DFT results

Formula; Symmetry; Functional; Result
Ga5Co10FeMn4; No. 166; r2SCAN; "energy above the convex hull 0.0 meV atom⁻¹; cohesive energy Ec 4.18 eV per atom; density of states at the Fermi energy 0.57 per eV per atom; Sommerfeld constant without mass enhancement 26.6 mJ/(mol K²); ρ_calc 8.74 g/cm3"
VRuIrZn; F-43m; r2SCAN; "energy above the convex hull 0.0 meV atom⁻¹; cohesive energy Ec 5.35 eV per atom; density of states at the Fermi energy 0.14 per eV per atom; Sommerfeld constant without mass enhancement 1.32 mJ/(mol K²); ρ_calc 12.73 g/cm3; heat of formation with spin-orbit effects included -0.453 eV per atom"